Calculated properties

compound & symmetry & system & method & remark & result \\
\hline
Ga0.875Fe0.125P & F-43m & random alloy & DFT (r2SCAN) & HSE06's gap comes out narrower than the semilocal one, so one of them is wrong & volume 20.2 A^3/atom \\
Ta2Fe21B6 & Fm-3m & - & DFT (r2SCAN) & - & saturation magnetisation μ_0M_s 1.79 T; Fermi-level spin polarization -40 % \\